formula	space group	theory	result
tetragonal Fe₂TbGe₂	I4/mmm	r2SCAN	ρλ figure of merit along the worst transport axis 20.4 ×10⁻¹⁶ Ω m²; transport spin polarisation 64 %
monoclinic RuCa₂Ge₂	C2/m	r2SCAN	ρλ figure of merit along the worst transport axis 40.0 ×10⁻¹⁶ Ω m²
monoclinic CuMg₂Ca₈	C2/m	r2SCAN	ρλ figure of merit along the worst transport axis 20.3 ×10⁻¹⁶ Ω m²
tetragonal Al₄NiThSi₂	P4/mmm	r2SCAN	ρλ figure of merit along the worst transport axis 17.4 ×10⁻¹⁶ Ω m²
orthorhombic Sn₃NiCa₂	Fmmm	r2SCAN	ρλ figure of merit along the worst transport axis 29.8 ×10⁻¹⁶ Ω m²
La3Ir2Sn7	Cmmm	r2SCAN	ρλ figure of merit along the worst transport axis 47.3 ×10⁻¹⁶ Ω m²
rhombohedral Ga₂Zn₂YLa₂	R-3m	r2SCAN	ρλ figure of merit along the worst transport axis 29.3 ×10⁻¹⁶ Ω m²
tetragonal RhFeMg	P4/nmm	r2SCAN	ρλ figure of merit along the worst transport axis 19.9 ×10⁻¹⁶ Ω m²; transport spin polarisation 70 %
monoclinic SnPd₆Ba₂Sb	C2/m	r2SCAN	ρλ figure of merit along the worst transport axis 44.8 ×10⁻¹⁶ Ω m²
tetragonal ordered Ca₃In₀.₅Ga₀.₅	I4/mmm	r2SCAN	ρλ figure of merit along the worst transport axis 19.9 ×10⁻¹⁶ Ω m²
Mn4InGaC2	P-6m2	r2SCAN	ρλ figure of merit along the worst transport axis 70.8 ×10⁻¹⁶ Ω m²
orthorhombic Ga₂PdCaGe	Imm2	r2SCAN	ρλ figure of merit along the worst transport axis 17.6 ×10⁻¹⁶ Ω m²
MnPd12Au3	P4/mmm	r2SCAN	ρλ figure of merit along the worst transport axis 10.0 ×10⁻¹⁶ Ω m²; transport spin polarisation 28 %
orthorhombic RuY₃Si₂	Pnma	r2SCAN	ρλ figure of merit along the worst transport axis 102 ×10⁻¹⁶ Ω m²
AgSe3	I4/mmm	r2SCAN	ρλ figure of merit along the worst transport axis 53.2 ×10⁻¹⁶ Ω m²
hexagonal BiAl₅Ca₅	P-6m2	r2SCAN	ρλ figure of merit along the worst transport axis 257 ×10⁻¹⁶ Ω m²
hexagonal IrHf₆Te₂	P-62m	r2SCAN	ρλ figure of merit along the worst transport axis 69.3 ×10⁻¹⁶ Ω m²
tetragonal BiGa₂In₉	P4/mmm	r2SCAN	ρλ figure of merit along the worst transport axis 11.0 ×10⁻¹⁶ Ω m²
rhombohedral In₂Zn₉Ca	R-3m	r2SCAN	ρλ figure of merit along the worst transport axis 14.8 ×10⁻¹⁶ Ω m²
orthorhombic AgPt₅Ca₆	Cmmm	r2SCAN	ρλ figure of merit along the worst transport axis 29.5 ×10⁻¹⁶ Ω m²
orthorhombic ordered Zr₀.₅Ti₀.₅Si	Pmn2₁	r2SCAN	ρλ figure of merit along the worst transport axis 34.4 ×10⁻¹⁶ Ω m²
orthorhombic Ag₃CuSr₂	Fmmm	r2SCAN	ρλ figure of merit along the worst transport axis 24.6 ×10⁻¹⁶ Ω m²
monoclinic PtLaCaGe₂	C2/m	r2SCAN	ρλ figure of merit along the worst transport axis 66.8 ×10⁻¹⁶ Ω m²
Ba2Pd6GaSn	C2/m	r2SCAN	ρλ figure of merit along the worst transport axis 33.4 ×10⁻¹⁶ Ω m²
La6RuRhPt2	R3	r2SCAN	ρλ figure of merit along the worst transport axis 30.4 ×10⁻¹⁶ Ω m²
hexagonal Ga₂Yb	P6/mmm	r2SCAN	ρλ figure of merit along the worst transport axis 13.9 ×10⁻¹⁶ Ω m²
orthorhombic NiBaAs₂	Cmcm	r2SCAN	ρλ figure of merit along the worst transport axis 60.6 ×10⁻¹⁶ Ω m²
trigonal Ag₂RhMg₆	P-3m1	r2SCAN	ρλ figure of merit along the worst transport axis 12.1 ×10⁻¹⁶ Ω m²
monoclinic V₂Se₃	C2/c	r2SCAN	ρλ figure of merit along the worst transport axis 167 ×10⁻¹⁶ Ω m²; transport spin polarisation 100 %
monoclinic Ga₃Mo₂Hf₄C₃	C2/c	r2SCAN	ρλ figure of merit along the worst transport axis 52.1 ×10⁻¹⁶ Ω m²
hexagonal AuNb₄C₃	P6₃/mmc	r2SCAN	ρλ figure of merit along the worst transport axis 26.4 ×10⁻¹⁶ Ω m²
monoclinic Al₂Au₄Ag₅	P2/m	r2SCAN	ρλ figure of merit along the worst transport axis 18.6 ×10⁻¹⁶ Ω m²